Computed values

cubic SnCaNaK (F-43m, #216) | B1WC | V/N 30.1 Å³/atom
rhombohedral Ga2Hf5C3 (R-3m, #166), at 12 GPa | r²SCAN | minimum optical phonon frequency ω_min at the Γ point (imaginary modes negative) 54.82 cm-1
cubic InFe2Nb (Fm-3m, #225), +2% biaxial strain in the (110) plane | r²SCAN (remark: without LO-TO splitting) | highest optical phonon frequency at Γ 261 cm-1
hafnon (HfSiO4), hafnium–oxygen divacancy | HSE (remark: the host may rearrange around v_Hf–v_O(+2)) | binding energy of the complex (energy cost of separating the pair) for V(Hf)× + V(O)•• -> (V(Hf)-V(O))•• 1.82 eV
hexagonal PtSc3Y3Si2 (P-62m, #189) | PET-MAD-S 1.6 (machine-learned potential) | compression modulus 78 GPa
monoclinic MoMgO4 (C2/c, #15) | r²SCAN+rVV10 and r²SCAN | wavenumber ν̃ of the most intense IR line 632 cm-1 | intensity of the strongest infrared line 1429 km/mol | total infrared absorption intensity 4721 km/mol | highest polar LO phonon frequency 970 cm-1
orthorhombic ordered LaIn1.5Ga0.5 (Fmmm, #69) | r²SCAN | unscreened Drude plasma energy 3.48 eV | smallest principal Drude plasma energy ħω_p 2.95 eV | lowest plasmon energy 11.86 eV | solar absorptivity of the opaque material 50 % | VLT (10 nm film) 31 % | hyperbolic bandwidth 0.00 eV
Na3Fe(NH3)(CN)5·7H2O (P-1) | r²SCAN+rVV10 | m_e* along a 2.4 m_e
SrCuZn2 (R3m) | r²SCAN | compression modulus 52 GPa
monoclinic Pd6La2As (C2/m, #12) | r²SCAN | plasma energy ħω_p 2.92 eV | root-mean-square Fermi velocity 2.91 ×10⁵ m/s | product of resistivity and mean free path 19.2 ×10⁻¹⁶ Ω m² | lowest free-carrier plasma energy 2.64 eV | plasma frequency along the direction where it is highest 3.20 eV | resistivity scaling figure of merit ρλ for the best axis 15.2 ×10⁻¹⁶ Ω m²
hexagonal GeSb2Te4 (R-3m) | HSE | calculated minimum direct energy gap 0.60 eV | calculated SOC-corrected band gap 0.17 eV | calculated direct gap E_g,dir with spin-orbit coupling included 0.17 eV
cubic SnCdCs2I6 (Fm-3m, #225) | r²SCAN+rVV10 | hull distance 31 meV per atom | cohesive energy of the solid 2.59 eV atom⁻¹ | D_calc 4.75 g/cm³ | ΔE_f with SOC -1.069 eV atom⁻¹
tetragonal Zn4O3S (I-42m, #121) | r²SCAN | hull distance 68 meV per atom | cohesive energy of the solid 3.58 eV atom⁻¹ | D_calc 5.29 g/cm³
In2Ru2O7 (Fd-3m) | r²SCAN | formation energy -1.44 eV atom⁻¹
TbCo4B4 (P42/nmc) | r²SCAN | resistivity × MFP, worst axis 45.9 ×10⁻¹⁶ Ω m²
orthorhombic Rh3Fe5 (Cmmm, #65) | r²SCAN | magnetic moment per atom 2.32 μB per atom